First-principles data

BaTiN2 in P4/nmm
functional: r²SCAN+rVV10
unit cell volume (8 atoms): 126.2 Å³
volume per atom: 15.78 Å³

trigonal ZnC₈ in P3̄m1
functional: r²SCAN+rVV10
cell volume V: 88.11 Å³
number of atoms in the cell: 9

cubic Ba₄Fe₃PtO₁₂ in Im3̄
functional: PBE
unit cell volume (Z = 2): 512.0 Å³

Cr13Sn3 in Pm-3m
functional: PET-OMat-S (machine-learned potential)
cell volume (Z = 1): 226.3 Å³
volume per atom: 14.14 Å³

Co2TaGe in I4/mmm
functional: r2SCAN
cell volume (Z = 4): 206.6 Å³
volume per atom: 12.91 Å³

BN in F-43m
functional: LDA
volume of the conventional unit cell (8 atoms): 46.47 Å³
volume per atom: 5.809 Å³

monoclinic Y₄SnSbSeS in P2/m
functional: r2SCAN
volume of the conventional unit cell: 211.2 Å³
number of formula units Z: 1

Ba5Mg in P-62m
functional: mBEEF
unit cell volume (Z = 1): 338.5 Å³

Rh3Ni3Cu in Cm
functional: PBEsol
volume of the conventional unit cell (Z = 2): 168.5 Å³

β-H₂CoO₂
functional: rev-vdW-DF2
unit cell volume: 38.58 Å³
number of atoms in the cell: 5

BaSrZr2O6 in Pm
functional: rigid-ion Morse (force field)
remark: doubtful
unit-cell volume: 145.8 Å³
number of atoms in the cell: 10

tetragonal Lu₃BiPd₂N₃ in P4/mmm
functional: PBE
volume of the unit cell: 139.4 Å³
number of formula units Z: 1

LiF
functional: MS2
unit-cell volume (Z = 4): 63.36 Å³

tetragonal Rb₃IrO₄ in I4/mmm
functional: r2SCAN
volume of the unit cell (Z = 2): 317.4 Å³

tetragonal Pd₃Hg₄ in P4/mmm
functional: r²SCAN+rVV10
cell volume: 132.9 Å³
number of formula units Z: 1

cubic (NH₄)₂HfBr₆ in Fm3̄m
functional: rev-vdW-DF2
volume of the conventional unit cell (68 atoms): 1189 Å³
volume per atom: 17.48 Å³

cubic Ba in Im3̄m
functional: PBE
cell volume: 126.4 Å³
number of atoms in the cell: 2
volume per atom: 63.21 Å³

monoclinic Tl₃Sm₂BiSe₆ in C2/m
functional: r²SCAN+rVV10
volume of the unit cell (24 atoms): 710.2 Å³

Ni4PdPt4 in I4/mmm
functional: r2SCAN
conventional cell volume: 242.6 Å³
number of formula units Z: 2

hexagonal BSe in P6₃/mmc
functional: LDA
cell volume (4 atoms): 50.55 Å³

orthorhombic Mn₂FePb₃ in Cmmm
functional: PBEsol
unit cell volume: 230.5 Å³
number of atoms in the cell: 12
volume per atom: 19.21 Å³

Tl2PdO2 in Cmc21
functional: HSE06
remark: doubtful: it relaxed to a cell whose proportions differ from the given one's by over 8%
conventional cell volume (20 atoms): 435.1 Å³

tetragonal MnFe₃ in P4/mmm
functional: PBEsol
conventional cell volume: 42.99 Å³
number of formula units Z: 1
volume per atom: 10.75 Å³

tetragonal CdSnZn₂Te₄ in I4̄
functional: PBEsol
volume of the conventional unit cell: 530.8 Å³
number of atoms in the cell: 16
volume per atom: 33.17 Å³